Calculated properties

Calculations on Fe3Pd3Pt2 (Pmmm) with DFT (r2SCAN) yield a total magnetic moment per atom of 1.46 μB/atom.